DFT results

## UFeS3 (Cmcm)
DFT (LDA) results
unit cell volume: 309.8 Å³
number of formula units Z: 4
volume per atom: 15.49 Å³

## Si7C (P-43m)
GFN1-xTB (tight binding) results
unit cell volume: 151.1 Å³
number of atoms in the cell: 8